Computed values

When Fe3Pt2Ga in Cmmm is calculated with r2SCAN+rVV10, the largest atomic magnetic moment is 3.11 μB, the net magnetization is 1.31 T, the Fermi-level spin polarization magnitude is 61 % and the ferromagnetic stabilization energy relative to the lowest competing magnetic order is 61 meV per magnetic atom. When Cs2TlVF6 in Fm-3m is calculated with r2SCAN+U, the total magnetic moment per atom is 0.20 μB per atom. When ordered Cs0.5Rb0.5MnH3 in Fm-3m is calculated with r2SCAN+rVV10, the volumetric mass density is 4.00 g/cc, the decomposition energy ΔE_d (compound minus competing phases) is 82 meV atom⁻¹ and the cohesive energy E_c is 2.38 eV/atom. When RbKCu2H4 in Imm2 is calculated with r2SCAN, the volumetric mass density is 3.21 g/cc, the decomposition energy ΔE_d (compound minus competing phases) is 3 meV atom⁻¹ and the cohesive energy E_c is 2.54 eV/atom.